{"compound": "Ca2H3F", "space_group": "Pmc21, no. 26", "method": "PBEsol", "volume of the unit cell [Å³]": 143.4, "number of atoms in the cell": 12, "volume per atom [Å³]": 11.95}
{"compound": "Ca2NiSi3", "space_group": "Fmmm, no. 69", "method": "r2SCAN", "volume of the unit cell (Z = 8) [Å³]": 952.8}
{"compound": "Zr2ScPt3Zn3", "space_group": "Amm2", "method": "PET-OMAD-S (machine-learned potential)", "volume of the unit cell (Z = 2) [Å³]": 304.4}
{"compound": "CrMoN2", "space_group": "P63/mmc, no. 194", "method": "PBEsol", "volume of the unit cell [Å³]": 70.58, "number of atoms in the cell": 8}
{"compound": "Ta4Ni", "space_group": "I4/m, no. 87", "method": "HISS", "volume of the unit cell [Å³]": 166.8, "number of atoms in the cell": 10, "volume per atom [Å³]": 16.68}
{"compound": "CuAu-I ordered InGaAs2", "space_group": "P-4m2, no. 115", "method": "SevenNet-l3i5 (machine-learned potential)", "volume of the unit cell (4 atoms) [Å³]": 106.8, "volume per atom [Å³]": 26.70}
{"compound": "carbon", "space_group": "Fd-3m, no. 227", "method": "RPBE", "volume of the unit cell [Å³]": 46.22, "number of atoms in the cell": 8, "volume per atom [Å³]": 5.778}
{"compound": "manganese aluminum", "space_group": "Pm-3m, no. 221", "method": "MS2", "volume of the unit cell (2 atoms) [Å³]": 24.97}